First-principles data

r2SCAN+U predicts that MnV(PO4)2F2 in P-1, #2 has an O 2p orbital occupancy per atom of 5.0, an occupied O 2p band center relative to the valence band maximum of -2.99 eV, a F 2p orbital occupancy per atom of 5.5 and an occupied F 2p band center relative to the valence band maximum of -3.75 eV.

r2SCAN meta-GGA predicts that Sr4Cu2Al3 in C2/m, #12 has a Cu 3d orbital occupancy per atom of 9.8, a Cu 3d-band center vs. EF (occupied states) of -3.28 eV, an Al 3p orbital occupancy per atom of 3.0 and an Al 3p-band center vs. EF (occupied states) of -2.02 eV.